Simulation summary

- LaO9Ta3 (#62): r²SCAN electron density of states mass 5.8 m_e, effective density of conduction states at 300 K 3.5e+20 per cm³, distance to the next conduction band 0.00 eV, hole mass 2.5 m_e, hole density of states mass 2.4 m_e, effective density of valence states at 300 K 9.2e+19 per cm³
- B3Ba3BiO9 (#148): r²SCAN electron density of states mass 4.5 m_e, effective density of conduction states at 300 K 2.4e+20 per cm³, distance to the next conduction band 0.36 eV, hole mass 8.7 m_e, hole density of states mass 8.3 m_e, effective density of valence states at 300 K 6e+20 per cm³
- AgCl4RbZn (#11): r2SCAN+rVV10 electron density of states mass 0.41 m_e, effective density of conduction states at 300 K 6.6e+18 per cm³, distance to the next conduction band 1.29 eV, hole mass 3.1 m_e, hole density of states mass 7.3 m_e, effective density of valence states at 300 K 5e+20 per cm³
- KAlS2 (C2/c): r2SCAN+rVV10 electron density of states mass 0.35 m_e, effective density of conduction states at 300 K 5.1e+18 per cm³, distance to the next conduction band 0.34 eV, hole mass 1.9 m_e, hole density of states mass 3.1 m_e, effective density of valence states at 300 K 1.3e+20 per cm³
- Ni4O12P3Rb (#58): r2SCAN+U electron density of states mass 9.2 m_e, effective density of conduction states at 300 K 7e+20 per cm³, distance to the next conduction band of its spin 0.00 eV, distance to the conduction bottom of the other spin 0.21 eV, hole mass 2.6 m_e, hole density of states mass 3.3 m_e
- layered perovskite Nb2O7Sr2 (#36): r²SCAN electron density of states mass 1.5 m_e, effective density of conduction states at 300 K 4.7e+19 per cm³, distance to the next conduction band 0.08 eV, hole mass 3.1 m_e, hole density of states mass 6.7 m_e, effective density of valence states at 300 K 4.4e+20 per cm³
- CrCmO4 (#98): r2SCAN+U electron density of states mass 5.6 m_e, effective density of conduction states at 300 K 3.3e+20 per cm³, distance to the next conduction band of its spin 0.10 eV, distance to the conduction bottom of the other spin 0.75 eV, hole mass 4.4 m_e, hole density of states mass 8.2 m_e
- Ge2Sb2Se5 (#164): r2SCAN+rVV10 electron density of states mass 0.21 m_e, effective density of conduction states at 300 K 2.4e+18 per cm³, distance to the next conduction band 0.41 eV, hole mass 0.21 m_e, hole density of states mass 0.21 m_e, effective density of valence states at 300 K 2.4e+18 per cm³
- Np4O11Sc4 (#6): r²SCAN electron density of states mass 2.7 m_e, effective density of conduction states at 300 K 1.1e+20 per cm³, distance to the next conduction band of its spin 0.20 eV, hole mass 1.0 m_e, hole density of states mass 1.2 m_e, effective density of valence states at 300 K 3.2e+19 per cm³
- wurtzite-stannite Ag2HgS4Sn: r2SCAN+rVV10 electron density of states mass 0.089 m_e, effective density of conduction states at 300 K 6.7e+17 per cm³, distance to the next conduction band 1.17 eV, hole mass 0.70 m_e, hole density of states mass 1.0 m_e, effective density of valence states at 300 K 2.6e+19 per cm³
- Ga2NiO6Sn (#146): r2SCAN+U electron density of states mass 0.26 m_e, effective density of conduction states at 300 K 3.3e+18 per cm³, distance to the next conduction band of its spin 2.03 eV, hole mass 7.9 m_e, hole density of states mass 13 m_e, effective density of valence states at 300 K 1.2e+21 per cm³
- takedaite (B2Ca3O6): r²SCAN electron density of states mass 0.55 m_e, effective density of conduction states at 300 K 1e+19 per cm³, distance to the next conduction band 0.87 eV, hole mass 1.8 m_e, hole density of states mass 4.3 m_e, effective density of valence states at 300 K 2.3e+20 per cm³